{"formula": "Au2Ca8Rh3", "sg": "Cmmm, orthorhombic", "xc": "r²SCAN", "shear modulus of elasticity [GPa]": 17.9, "modulus of elasticity in tension [GPa]": 47.2, "lateral contraction ratio ν": 0.32, "density [g/cm3]": 4.95, "bulk modulus B [GPa]": 44.0, "AU": 1.1}